1. tetragonal AgPd2Y (P4/mmm, no. 123): r2SCAN average volume per atom 18 A^3/atom
2. orthorhombic CNNaO (Cmcm, no. 63): evGW0+BSE binding energy of the lowest Q = 0 exciton 3.381 eV, lowest bright exciton energy 7.983 eV, index of refraction at 589 nm (excitons included) 1.530